First-principles data

Task: estimate the r2SCAN meta-GGA result for Pt₈Sr₂As (No. 38).
Answer: Bader partial charge averaged over Sr sites 1.47 e, Bader partial charge averaged over Pt sites -0.40 e and Bader partial charge averaged over As sites 0.25 e

Q: What does r2SCAN meta-GGA give for the (100) surface of InPd₂Hf₂Sb (No. 122) (outermost layer a half layer of Pd, subsurface Hf₂InSb)?
A: The γ_surf is 1.68 J/m².

Task: estimate the r2SCAN+rVV10 with HSE06 band edges result for a Bi_Zn center in Bi₂ZnBa₂ (No. 72) (at the chemical potential limit most favorable to the defect).
Answer: defect formation energy E^f for a mid-gap Fermi level 1.46 eV

Q: What does r2SCAN+rVV10 give for Si3B4O12 (P1)?
A: The B0 is 24 GPa.

Task: estimate the r2SCAN meta-GGA result for Mo₂Cr₄V (No. 166).
Answer: a 4.172 Å, c 17.89 Å, density ρ 8.327 g/cm^3 and average distance from each atom to its closest neighbor 2.525 Å

Q: What does r2SCAN+rVV10 give for AlP(110) (F-43m) with an YCuO₂(10-10) (P6₃/mmc) overlayer?
A: The ideal work of separation (W_sep) is 1.17 J/m², the d_min (film–substrate) is 1.79 Å and the potential step due to the interface dipole is -1.43 eV.

Task: estimate the r2SCAN meta-GGA result for AuCa₈P₅ (No. 82).
Answer: energy above hull (E_hull) 0.0 meV atom⁻¹, cohesive energy 3.92 eV atom⁻¹, density ρ 3.31 g/cm^3 and DFT+SOC formation energy -1.273 eV atom⁻¹

Task: estimate the r2SCAN+SOC result for the (101) surface of TaMgN₂ (No. 141) (7.7 Å thick layer).
Answer: γ_surf 2.36 J/m²

Q: What does SevenNet-l3i5 (machine-learned potential) give for Zn₃RuLa₄ (No. 25) (remark: without LO-TO splitting)?
A: The top zone-centre optical mode is 152 1/cm.

Task: estimate the r2SCAN shifted to the HSE06 gap result for Ti₂ZrPb₃O₉ (No. 25).
Answer: n∞ 2.33, clamped-ion dielectric permittivity ε(∞) 5.43, n at 589 nm 2.41, Δn (long-wavelength limit) 0.013, optical anisotropy Δn (589 nm) 0.014 and Abbe coefficient 23

Q: What does r2SCAN meta-GGA give for CaIrZn3 (Cmcm)?
A: The D(EF) with spin-orbit interaction is 0.56 per eV per atom and the cohesive energy Ec including the spin-orbit interaction is 2.88 eV atom⁻¹.

Q: What does r2SCAN + spin-orbit coupling give for holes in RbLuS2 (R-3m)?
A: The max. power factor/τ (T = 300 K) is 8.6 ×10¹⁰ W/(m K² s), the max. power factor/τ (T = 600 K) is 21 ×10¹⁰ W/(m K² s) and the max. power factor/τ (T = 900 K) is 36 ×10¹⁰ W/(m K² s).

Q: What does HSE06 hybrid DFT give for the v_Mo-O_S associate in molybdenite (molybdenum disulfide) (No. 194)?
A: The M_tot (q = -1) is 1 Bohr magnetons and the M_tot (q = -2) is 0 Bohr magnetons.

Task: estimate the r2SCAN meta-GGA result for Zr₂N₂Se (No. 194).
Answer: calculated bandgap 0.67 eV

Task: estimate the DFT (PBEsol) result for ordered Mg₀.₂Cd₀.₈S₀.₄Se₀.₆ (No. 160) (uniaxially strained by -4.5% along [0001], zero transverse strain).
Answer: minimum optical phonon frequency ω_min at the Γ point (imaginary modes negative) 22.69 1/cm

Q: What does r2SCAN+rVV10 with HSE06 band edges give for Fm-3m KI(100) on Fddd Ag2SO4(111)?
A: The valence band discontinuity ΔEv (positive if higher in KI) is 0.29 eV and the conduction band discontinuity ΔEc (positive if higher in KI) is 1.84 eV.

Task: estimate the r2SCAN with HSE06 band edges result for a Scᵢ center in Sc₂YN₃ (No. 164) (at the chemical potential limit most favorable to the defect) (remark: further charges may be stable).
Answer: defect formation energy E^f for a mid-gap Fermi level 3.52 eV

Q: What does r2SCAN meta-GGA give for Ga₂ZnTeO₆ (No. 15)?
A: The single-crystal elastic constant C46 is 5.5 GPa.

Q: What does r2SCAN meta-GGA give for Cu₄Co₃Zr₂ (No. 69)?
A: The electronic density of states at the Fermi level N(EF) is 0.56 per eV per atom.

Q: What does r2SCAN meta-GGA give for Ni₈Mg₂YLa (No. 160)?
A: The worst-axis resistivity scaling figure of merit ρ0 × λ is 18.8 ×10⁻¹⁶ Ω m² and the transport spin polarization Pt is -18 %.

Task: estimate the r2SCAN meta-GGA result for PdTe (Fm-3m).
Answer: real part of the dielectric function at 633 nm -16 and dielectric loss factor ε″ at 633 nm wavelength 3.2

Q: What does MACE-MPA-0 (machine-learned potential) give for a neutral Cu vacancy (4-fold site) in La3Cu4P4 (Immm) (33-atom cell, from the pure elements) (remark: doubtful: it relaxed to a cell whose proportions differ from the given one's by over 8%)?
A: The energy of formation is 0.26 eV.

Q: What does r2SCAN + spin-orbit coupling give for p-type carriers in TbLiO₂ (No. 62) (remark: The holes are so heavy that they may hop rather than move in bands, which the calculation assumes)?
A: The thermopower at 600 K for a doping level of 1e+18 cm⁻³ is 862 uV/K, the thermopower at 600 K for a doping level of 1e+19 cm⁻³ is 663 uV/K, the thermopower at 600 K for a doping level of 1e+20 cm⁻³ is 465 uV/K and the thermopower at 600 K for a doping level of 1e+21 cm⁻³ is 267 uV/K.

Q: What does DFT (PBEsol) give for the (111) surface of InNiMg (No. 70) (NM calculation)?
A: The work function φ is 4.13 eV.